| compound | space group | system | theory | remark | result |
|---|---|---|---|---|---|
| GeAsS | Pnna, No. 52 | p-type conduction | r²SCAN+SOC | - | Seebeck coefficient at 900 K (doping 1e+18 per cm³) 780 μV/K; Seebeck coefficient at 900 K (doping 1e+19 per cm³) 582 μV/K; Seebeck coefficient at 900 K (doping 1e+20 per cm³) 384 μV/K; Seebeck coefficient at 900 K (doping 1e+21 per cm³) 189 μV/K |
| aeschynite-type YCrWO₆ | - | - | hybrid DFT (HSE06) | - | sizes of the largest moments within atomic spheres (Cr) 2.42 μB |
| Ba₄PdI₄ (barium palladium iodide) | C2/m, No. 12 | - | r²SCAN+rVV10 | - | cohesive energy 3.64 eV/atom; density 4.79 g/cm³ |
| Ag2Al5 | C2/m | - | hybrid DFT (HSE06) | - | lowest optical phonon at the zone centre (negative if imaginary) 62.16 cm⁻¹ |
| La₅Bi₄S (lanthanum bismuth sulfide) | Immm, No. 71 | - | r²SCAN+rVV10 | - | plasma frequency 2.42 eV; rms Fermi velocity 4.93 ×10⁵ m/s; resistivity times mean free path 43.2 ×10⁻¹⁶ Ω m²; lowest plasma frequency 1.95 eV; highest plasma frequency 2.67 eV; resistivity times mean free path along best axis 35.9 ×10⁻¹⁶ Ω m² |
| TiRh₄ZnCdAl | P4/mmm, No. 123 | (1,1) superlattice | DFT (r2SCAN) | - | energy of formation -0.71 eV per atom |
| Fm-3m Au(110) on P6/mmm VB2(10-11) | - | - | r²SCAN+rVV10 | - | work of separation 2.58 J/m²; shortest distance across 2.20 Å; contact potential 0.270 eV |
| largely disordered Zr3Rh on amorphous Al2O3 with 7 O/nm² between them | - | - | r²SCAN with HSE06 band edges | a learned potential made the glass; doubtful | hole barrier 4.663 eV |
| C₁₆H₁₁NO₃ | P1̄, No. 2 | - | r²SCAN+rVV10 | - | field gradient Vzz (N) -5.81 ×10²¹ V/m²; field gradient's asymmetry (N) 0.51; quadrupole coupling size (N) 2.87 MHz; highest NQR line (N) 2.52 MHz |
| Zr₂Mn₄Ga₃C₃ (zirconium manganese gallium carbide) | C2/c, No. 15 | - | DFT (r2SCAN) | - | energy of formation -0.43 eV per atom |
| Ca2MgZn | P4/mmm | - | DFT (r2SCAN) | - | colour CIELAB (L*) 81; colour CIELAB (a*) 1; colour CIELAB (b*) -1; colour CIELAB (C*) 2 |
| Sc2WSi2 | P4/mbm | - | DFT (r2SCAN) | - | mean Bader charge (Sc) 1.53 e; mean Bader charge (W) -0.48 e; mean Bader charge (Si) -1.29 e |
| low-temperature orthorhombic La₂CuO₄ | - | substitutional sulfur impurity at the oxygen site (6-fold site), substituted fraction x = 1/16 | DFT-PBEsol | - | density of states within about 0.4 eV of the Fermi level 0.155 states/eV per atom |
| In₄Al₃N₂P₅ | R3m, No. 160 | - | DFT-PBEsol | - | energy of formation -0.23 eV per atom |
| CuSiO₃ | Pmma, No. 51 | uniaxial strain ε = -3% along [010] | r²SCAN+D3(BJ) | not the ground state | net moment 0.20 μB per atom |
| Fr2NpO4 | I4/mmm | - | r²SCAN+U | - | energy above hull 0.0 meV/atom; density 8.25 g/cm³ |